Compound	Space group	Functional	Result
C2H7CuNO6P2	P21/c	hybrid DFT (HSE06)	max. abs. magnetic moment per Cu atom (within atomic spheres) 0.76 Bohr magnetons
Zn2Cr3O8	P63mc	hybrid DFT (HSE06)	max. abs. magnetic moment per Cr atom (within atomic spheres) 1.77 Bohr magnetons; max. abs. magnetic moment per O atom (within atomic spheres) 0.14 Bohr magnetons
BaFe4InO7	P21	hybrid DFT (HSE06)	max. abs. magnetic moment per Fe atom (within atomic spheres) 3.75 Bohr magnetons; max. abs. magnetic moment per O atom (within atomic spheres) 0.20 Bohr magnetons
FeAm2SbO7	Imma	hybrid DFT (HSE06)	max. abs. magnetic moment per Am atom (within atomic spheres) 5.37 Bohr magnetons; max. abs. magnetic moment per Fe atom (within atomic spheres) 4.08 Bohr magnetons